SrMg2As2O8 [R-3] | MACE-MPA-0 (machine-learned potential) | volume of the unit cell (hexagonal axes) 492.7 Å³ | number of formula units Z 3 | volume per atom 12.63 Å³
Ta2GaC MAX phase [P6_3/mmc] | r²SCAN | volume of the unit cell 113.3 Å³ | number of atoms in the cell 8 | volume per atom 14.16 Å³